DFT results

| Compound | Symmetry | Theory | Result |
|---|---|---|---|
| Ca1 Co4 Sb12 | Im$\bar{3}$ | DFT (r2SCAN) | mean Bader charge (Ca) 1.40 e; mean Bader charge (Co) -0.21 e; mean Bader charge (Sb) -0.05 e |
| Ni1 Np1 O8 Pb2 | Cmmm | r²SCAN+U | mean Bader charge (Pb) 2.18 e; mean Bader charge (Ni) 1.41 e; mean Bader charge (Np) 2.87 e; mean Bader charge (O) -1.08 e |
| La2Pd3Zn2 | C2/m | DFT (r2SCAN) | mean Bader charge (La) 1.42 e; mean Bader charge (Pd) -0.86 e; mean Bader charge (Zn) -0.13 e |
| Al2 Ba3 Se6 | C2/c | r²SCAN+rVV10 | mean Bader charge (Ba) 1.49 e; mean Bader charge (Al) 2.23 e; mean Bader charge (Se) -1.49 e |
| Al1 In1 Mn1 S4 | Imma | DFT (r2SCAN) | mean Bader charge (Mn) 1.31 e; mean Bader charge (In) 1.48 e; mean Bader charge (Al) 2.33 e; mean Bader charge (S) -1.28 e |
| Ba2 Pt1 Sn3 | Fmmm | DFT (r2SCAN) | mean Bader charge (Ba) 1.31 e; mean Bader charge (Pt) -1.29 e; mean Bader charge (Sn) -0.45 e |
| C$_{26}$H$_{18}$Mn$_{4}$N$_{20}$O$_{10}$ | P$\bar{1}$ | r²SCAN+rVV10 | mean Bader charge (Mn) 1.61 e; mean Bader charge (C) 0.36 e; mean Bader charge (O) -1.27 e; mean Bader charge (N) -0.37 e; mean Bader charge (H) 0.24 e |
| Bi2 Ca2 Zn1 | Ibam | r²SCAN+rVV10 | mean Bader charge (Ca) 1.40 e; mean Bader charge (Zn) 0.01 e; mean Bader charge (Bi) -1.41 e |
| Au2 Bi1 Cu2 | P4/mbm | DFT (r2SCAN) | mean Bader charge (Cu) 0.25 e; mean Bader charge (Au) -0.50 e; mean Bader charge (Bi) 0.49 e |
| C$_{15}$H$_{11}$F$_{3}$N$_{2}$O$_{2}$Pd | Cc | r²SCAN+rVV10 | mean Bader charge (N) -1.31 e; mean Bader charge (H) 0.09 e; mean Bader charge (Pd) 0.73 e; mean Bader charge (C) 0.36 e; mean Bader charge (O) -1.24 e; mean Bader charge (F) -0.68 e |
| Fe1 O9 Sr3 Ta2 | C2/m | r²SCAN+U | mean Bader charge (Sr) 1.65 e; mean Bader charge (Fe) 1.52 e; mean Bader charge (Ta) 2.96 e; mean Bader charge (O) -1.38 e |
| N1 Nb1 Zr3 | Pm$\bar{3}$m | DFT (r2SCAN) | mean Bader charge (Zr) 1.10 e; mean Bader charge (Nb) -1.29 e; mean Bader charge (N) -2.02 e |